Calculated properties

With r2SCAN+U+rVV10, we obtain for Mg3FeO4 (C2/m) a computed band-gap energy of 2.37 eV. Calculations on ordered Ta0.25Nb0.75Zn3 (P-6m2) with DFT (r2SCAN) (remark: doubtful: the cell and its end members may not have kept one structure) yield an excess enthalpy over a mechanical mixture of P-6m2 TaZn3 and P-6m2 NbZn3 of 1.592 meV per atom.